1. NaCl-type InTe: r²SCAN+rVV10, for the best-conducting or the mean polarisation photon energy at which the interband ε2 reaches 1 for the best-conducting or the mean polarization 1.74 eV, lowest plasmon excitation energy (polarization-averaged or polarized along the best-conducting direction) 1.63 eV